## orthorhombic K2ZnGe2O6 [C222_1, orthorhombic], at 300 kelvin
r²SCAN results
third-order anharmonic force in classically sampled thermal configurations as a percent of the harmonic force: 17
percentage share of four-phonon interactions in the scattering of heat-conducting phonons: 28
Wigner coherence term as a percentage of total κ_L: 41

## monoclinic ScInS3 [P2_1/m, monoclinic], at 300 kelvin
r2SCAN+rVV10 results
third-order anharmonic force in classically sampled thermal configurations as a percent of the harmonic force: 19
percentage share of four-phonon interactions in the scattering of heat-conducting phonons: 26
Wigner coherence term as a percentage of total κ_L: 10